compound, symmetry, system, theory, remark, result, observed
Li3Cr3TiO8, R-3m, -, r2SCAN+U, -, ΔH_f -2.5 eV atom⁻¹, -
Bi₂O₂S₃Sr₂, "C2/m, #12", N_O defect, r2SCAN with HSE06 band edges, -, "E_ZPL (electron capture, initial charge 0) 1.51 eV; lattice reorganization energy λ (e⁻ capture, initial q = 0) 0.65 eV; mean energy of the phonons coupled to electron capture by a center of charge 0 28 meV; lower limit of the Huang-Rhys parameter for electron capture at q = 0 23.3; classical nonradiative multiphonon (NMP) barrier for electron capture in charge state 0 0.29 eV; PL band maximum ħω_max for radiative capture of a CBM electron in charge state 0 0.87 eV", -
CeOS₂Sb, "P2₁/m, #11", -, r2SCAN+rVV10, -, average QTAIM charge of Ce 2.12 e; average QTAIM charge of Sb 1.15 e; average QTAIM charge of O -1.29 e; average QTAIM charge of S -0.99 e, -
CaCoCuSi₂, "I4̄m2, #119", -, RPA@PBEsol, doubtful: it includes the strain energy of another functional's geometry, ΔH_f -0.4 eV atom⁻¹, -
LiAlH4, Pban, -, r²SCAN, -, ΔH_f -0.2 eV atom⁻¹, LiAlH4 (P21/c): formation enthalpy = -116.3 kJ/mol (298.15 K)
Ag₂F₅RbZn, "Immm, #71", -, r²SCAN, -, ΔH_f -2.0 eV atom⁻¹, -
CrGeZr, "Pnma, #62", -, r2SCAN + spin-orbit coupling, -, magnetocrystalline anisotropy constant 0.12 MJ/m³; anisotropy energy E_ani 0.039 meV per magnetic atom, -
Ba₈Ca₃Nb₅O₂₄, "I4/mmm, #139", -, r²SCAN, -, D_calc 5.74 g/cm3; formation energy with respect to competing phases 36 meV atom⁻¹; energy of cohesion 6.24 eV atom⁻¹; Fermi-level density of states 0.24 per eV per atom, -
NaNdP₂S₆, "P1̄, #2", -, r²SCAN, 4f levels left out, E_hull 0.0 meV atom⁻¹; D_calc 2.96 g/cm3, -
Br₃IrLa₃, "I4₁32, #214", -, r2SCAN+rVV10, -, elastic modulus c11 38.9 GPa; elastic modulus c12 29.9 GPa; elastic modulus c44 12.3 GPa, -
LaMg₃Sb₃, "R3̄, #148", -, HSE06 + spin-orbit coupling, -, intrinsic a-axis conductivity normalised by the relaxation time τ at 600 K 0.00070 ×10¹⁸ per Ω m s; intrinsic a-axis conductivity normalised by the relaxation time τ at 900 K 0.029 ×10¹⁸ per Ω m s; undoped electrical conductivity over relaxation time along the c axis at 600 K 0.00075 ×10¹⁸ per Ω m s; undoped electrical conductivity over relaxation time along the c axis at 900 K 0.027 ×10¹⁸ per Ω m s, -
kesterite copper zinc tin selenide, -, "Ir_Cu defect (site 1 of 2), 1 of 10 replaced", WC, doubtful: it includes the strain energy of another functional's geometry, energy of substitution 2.4 eV, -
MnO₂₄P₆V₃, "P1, #1", -, HSE, -, calculated min. direct gap 2.11 eV, -
GeHfTe₄, "Cmc2₁, #36", CB electrons, r2SCAN + spin-orbit coupling, "The undoped crystal's own electrons and holes change the coefficient by 10 μV/K or more up to 10¹⁸ per cm³ at 600 K and up to 10¹⁹ at 900 K, and the second set's often at heavier doping and lower temperature too. Those values hang on the gap, and on giving electrons and holes the same relaxation time. r2SCAN usually makes a gap too narrow. HSE06 gives these bands a gap of 0.64 eV", peak relaxation-time-normalized power factor at 300 K 8.2 ×10¹⁰ W/(m K² s); peak relaxation-time-normalized power factor at 600 K 20 ×10¹⁰ W/(m K² s); peak relaxation-time-normalized power factor at 900 K 28 ×10¹⁰ W/(m K² s), -
DyBi2O4I, P4/mmm, "Bi on Dy's site, in the growth that favours it most", r2SCAN with HSE06 band edges, further charges may be stable, formation energy in the +2 charge state with the Fermi level at the valence band maximum -0.19 eV; formation energy in the +1 charge state with the Fermi level at the valence band maximum -0.08 eV; formation energy in the 0 charge state with the Fermi level at the valence band maximum 0.08 eV, -
CNAS (Al₃Ca₃NbO₁₄Si₂), -, "v_O defect, Wyckoff position 2d (1/3, 2/3, 0.78)", r2SCAN with HSE06 band edges, further charges may be stable, ZPL energy for hole capture by the 0 charge state 3.42 eV; Franck-Condon shift d_FC for capture of a hole by a center of charge 0 1.59 eV; mean phonon energy ħω for hole capture at q = 0 67 meV; lower bound on the electron–phonon coupling strength (Huang–Rhys S) for hole capture at defect charge 0 23.6; classical NMP hole-capture barrier (initial charge state 0) 0.53 eV; vertical emission energy for radiative hole capture by the 0 state 1.83 eV, -